{"formula": "dehydroxylated pyrophyllite (Al₂Si₄O₁₁)", "sg": "P-1", "case": "Al_{Si}, Wyckoff site 2i, x = 0.41, y = 0.14, z = 0.3", "xc": "HSE", "remark": "further charges may be stable", "acceptor ionization energy (0/-) [eV]": 0.91, "trap depth E_c − E_t (0/-) [eV]": 5.20}
{"formula": "orthorhombic Al₂Mo₃O₁₂", "sg": "Pbcn", "case": "N_{O}, 8d site (0.02, 0.18, 0.42)", "xc": "HSE", "trap level E_t − E_v (3+/2+) [eV]": 0.43, "trap depth E_c − E_t (3+/2+) [eV]": 4.85, "acceptor ionization energy (0/-) [eV]": 2.32, "trap depth E_c − E_t (0/-) [eV]": 2.96}
{"formula": "monoclinic HfO₂", "sg": "P2₁/c", "case": "Mnᵢ", "xc": "HSE", "trap level E_t − E_v (4+/3+) [eV]": 0.01, "trap depth E_c − E_t (4+/3+) [eV]": 5.71, "trap level E_t − E_v (3+/2+) [eV]": 2.17, "trap depth E_c − E_t (3+/2+) [eV]": 3.54, "trap level E_t − E_v (2+/+) [eV]": 4.05, "trap depth E_c − E_t (2+/+) [eV]": 1.67}
{"formula": "monoclinic YOF", "sg": "P2₁/c", "case": "v_{O}", "xc": "HSE", "remark": "further charges may be stable", "trap level E_t − E_v (-/2-) [eV]": 6.41, "trap depth E_c − E_t (-/2-) [eV]": 0.24}
{"formula": "amorphous ZrSiO4", "case": "C on O's site, mean over sites", "xc": "HSE", "remark": "this method failed its lab check; a learned potential made the glass", "trap level E_t − E_v (2+/+) [eV]": 3.07, "trap depth E_c − E_t (2+/+) [eV]": 2.50, "trap level E_t − E_v (+/0) [eV]": 3.32, "donor ionization energy (+/0) [eV]": 2.25, "acceptor ionization energy (0/-) [eV]": 3.80, "trap depth E_c − E_t (0/-) [eV]": 1.77}
{"formula": "antifluorite Na₂S", "sg": "Fm-3m", "case": "Br_{S}", "xc": "HSE", "trap level E_t − E_v (+/0) [eV]": 3.42, "donor ionization energy (+/0) [eV]": 0.11}
{"formula": "α-TeO2", "sg": "P41212", "case": "Sn on Te's site", "xc": "DD-RSH-CAM", "remark": "further charges may be stable", "acceptor ionization energy (0/-) [eV]": 2.68, "trap depth E_c − E_t (0/-) [eV]": 2.25, "trap level E_t − E_v (-/2-) [eV]": 2.70, "trap depth E_c − E_t (-/2-) [eV]": 2.23}
{"formula": "rhombohedral ZnInGaO₄", "sg": "R3m", "case": "Co_{In}", "xc": "HSE", "remark": "further charges may be stable", "trap level E_t − E_v (+/0) [eV]": 0.68, "donor ionization energy (+/0) [eV]": 2.35, "acceptor ionization energy (0/-) [eV]": 1.81, "trap depth E_c − E_t (0/-) [eV]": 1.22}
{"formula": "ZnInPS", "sg": "R3m", "case": "Zn vacancy", "xc": "HSE", "remark": "further charges may be stable", "trap level E_t − E_v (-/2-) [eV]": 0.61, "trap depth E_c − E_t (-/2-) [eV]": 1.08}
{"formula": "zircon-type HfSiO₄", "case": "Oᵢ", "xc": "HSE", "remark": "further charges may be stable", "trap level E_t − E_v (+/0) [eV]": 1.02, "donor ionization energy (+/0) [eV]": 6.21, "trap level E_t − E_v (0/2-) [eV]": 3.22, "trap depth E_c − E_t (0/2-) [eV]": 4.02}
{"formula": "spinel Y₂ZnSe₄", "case": "Hᵢ", "xc": "HSE", "remark": "further charges may be stable", "trap level E_t − E_v (+/-) [eV]": 1.04, "trap depth E_c − E_t (+/-) [eV]": 0.02}
{"formula": "orthorhombic ZrO₂", "sg": "Pca2₁", "case": "Cr_{Zr}", "xc": "r2SCAN with HSE06 band edges", "trap level E_t − E_v (2+/+) [eV]": 0.96, "trap depth E_c − E_t (2+/+) [eV]": 4.53, "trap level E_t − E_v (+/0) [eV]": 1.52, "donor ionization energy (+/0) [eV]": 3.98, "acceptor ionization energy (0/-) [eV]": 2.08, "trap depth E_c − E_t (0/-) [eV]": 3.42}
{"formula": "orthorhombic Ca₂Al₂Sn₂O₉", "sg": "Pbcn", "case": "v_{Al}", "xc": "r2SCAN with HSE06 band edges", "remark": "further charges may be stable", "trap level E_t − E_v (0/2-) [eV]": 2.65, "trap depth E_c − E_t (0/2-) [eV]": 2.18, "trap level E_t − E_v (2-/3-) [eV]": 3.20, "trap depth E_c − E_t (2-/3-) [eV]": 1.64}
{"formula": "rhombohedral SrLaSbTe", "sg": "R3m", "case": "Hᵢ", "xc": "r2SCAN+rVV10 with HSE06 band edges", "remark": "further charges may be stable", "trap level E_t − E_v (+/-) [eV]": 0.67, "trap depth E_c − E_t (+/-) [eV]": 0.24}
{"formula": "trigonal RbMgAsI₆", "sg": "P312", "case": "Hᵢ", "xc": "HSE", "trap level E_t − E_v (+/-) [eV]": 1.36, "trap depth E_c − E_t (+/-) [eV]": 1.86}
{"formula": "tetragonal MgZn₃Se₄", "sg": "I-42m", "case": "Se_{Zn}, 2b position, fractional coordinates 0, 0, 0.5", "xc": "r2SCAN with HSE06 band edges", "trap level E_t − E_v (-/2-) [eV]": 2.00, "trap depth E_c − E_t (-/2-) [eV]": 0.68}
{"formula": "triclinic Hf₇ZrO₁₆", "sg": "P-1", "case": "Oᵢ", "xc": "r2SCAN with HSE06 band edges", "trap level E_t − E_v (2+/+) [eV]": 0.53, "trap depth E_c − E_t (2+/+) [eV]": 5.06, "trap level E_t − E_v (+/0) [eV]": 1.00, "donor ionization energy (+/0) [eV]": 4.59, "trap level E_t − E_v (0/2-) [eV]": 2.26, "trap depth E_c − E_t (0/2-) [eV]": 3.32}
{"formula": "ErMoO4F", "sg": "P21/c", "case": "Zr on Er's site", "xc": "r2SCAN with HSE06 band edges", "remark": "further charges may be stable; 4f levels left out", "trap level E_t − E_v (+/0) [eV]": 3.78, "donor ionization energy (+/0) [eV]": 1.45}
{"formula": "orthorhombic CaSnO₃", "sg": "Pnma", "case": "La_{Ca}", "xc": "HSE", "remark": "further charges may be stable", "trap level E_t − E_v (+/0) [eV]": 4.16, "donor ionization energy (+/0) [eV]": 0.02}
{"formula": "Sr2TeF2", "sg": "I4/mmm", "case": "O on F's site", "xc": "HSE", "acceptor ionization energy (0/-) [eV]": 0.07, "trap depth E_c − E_t (0/-) [eV]": 3.05}
{"formula": "cubic Sc₂O₃", "case": "Si_{O}", "xc": "HSE", "remark": "further charges may be stable", "trap level E_t − E_v (-/2-) [eV]": 4.95, "trap depth E_c − E_t (-/2-) [eV]": 0.76}
{"formula": "triclinic NaPr(SeO₄)₂", "sg": "P-1", "case": "Zr_{Pr}", "xc": "DD-RSH-CAM", "remark": "4f levels left out", "trap level E_t − E_v (+/-) [eV]": 5.17, "trap depth E_c − E_t (+/-) [eV]": 3.28}
{"formula": "LiH", "sg": "Fm-3m", "case": "Li vacancy", "xc": "r2SCAN with HSE06 band edges", "trap level E_t − E_v (+/-) [eV]": 1.58, "trap depth E_c − E_t (+/-) [eV]": 2.39}
{"formula": "orthorhombic AgBiSCl₂", "sg": "Cmcm", "case": "Cl_{S}", "xc": "HSE", "trap level E_t − E_v (+/-) [eV]": 1.74, "trap depth E_c − E_t (+/-) [eV]": 0.22}